La6Sn3O2 in I4/mmm, (001) biaxial strain, ε = +0.8%
functional: BEEF-vdW
density of states within about 0.4 eV of the Fermi level: 0.639 states/eV per atom
energy relative to the unstrained cell: 1.265 meV/atom
mean in-plane stress, positive in tension: 0.856 GPa

Li4GeIrO6 in C2
functional: r²SCAN
mean electron mass: 16.00 m_e

Na2MgB4N4H20 in I41/a
functional: r²SCAN
bulk modulus: 17 GPa

LuOF in P21/c
functional: DD-RSH-CAM+SOC
computed smallest direct gap: 8.618 eV

Cr21Fe2C6 in Fm-3m
functional: r²SCAN
electrons per atom (filled shells, Cr 3d): 5.1
band centre from the Fermi level (filled shells, Cr 3d): -2.41 eV
electrons per atom (filled shells, Fe 3d): 6.5
band centre from the Fermi level (filled shells, Fe 3d): -3.41 eV
electrons per atom (filled shells, C 2p): 3.4
band centre from the Fermi level (filled shells, C 2p): -5.17 eV

YbOBr in P4/nmm, at 600 K
functional: r²SCAN+rVV10
frequency below which heat is carried (50%): 79 cm-1
frequency below which heat is carried (90%): 457 cm-1

Sc2HfPd3 in Cmmm
functional: r²SCAN
interband ε2 (3 eV): 4.7
interband ε2 (5 eV): 14

R3m MoS2(0001) on Fm-3m CeO2(111)
functional: r²SCAN+rVV10
work of separation: 0.358 J/m²
shortest distance across: 3.01 Å
interface dipole: 0.0434 eV

C4H11NO3S in P21/c
functional: HSE06
computed least direct gap: 7.57 eV
computed band gap with spin-orbit coupling: 7.51 eV

Fr2RbCuF6 in Fm-3m
functional: r²SCAN
largest spin moment within a sphere: 1.22 μB

KCuP3O9 in P1
functional: r²SCAN+U
other spins edge below the valence band top: 0.40 eV
other spins edge above the conduction band bottom: 2.91 eV

Hf2TiO in Cc
functional: PBEsol
lowest optical phonon at the zone centre (negative if imaginary): 78.47 cm⁻¹

CuGaTeS in Cc, vacancy on the S sublattice, in the growth limit that most favours this defect
functional: r²SCAN with HSE06 band edges
formation energy with Fermi level at valence band top (charge +2): 1.52 eV
formation energy with Fermi level at valence band top (charge +1): 2.60 eV
formation energy with Fermi level at valence band top (charge 0): 1.70 eV
formation energy with Fermi level at valence band top (charge -2): 3.88 eV

MnFePt6 in P4/mmm
functional: r²SCAN
sizes of spin moments (with spin-orbit coupling, Mn): 4.09 μB
sizes of spin moments (with spin-orbit coupling, Fe): 3.56 μB
sizes of spin moments (with spin-orbit coupling, Pt): 0.34 μB
net spin moment (with spin-orbit coupling): 9.45 μB per formula unit

K2IrO4 in C2/m
functional: HSE06
computed least direct gap: 1.61 eV

Y2TeSe2 in Immm
functional: r²SCAN+rVV10
computed least direct gap with spin-orbit coupling: 2.05 eV